Computed values

crystal; space group; method; electronic heat capacity coefficient γ [mJ/(mol K²)]
tetragonal Fe4CoSb4; I4/m, tetragonal; PBEsol+DMFT; 85.239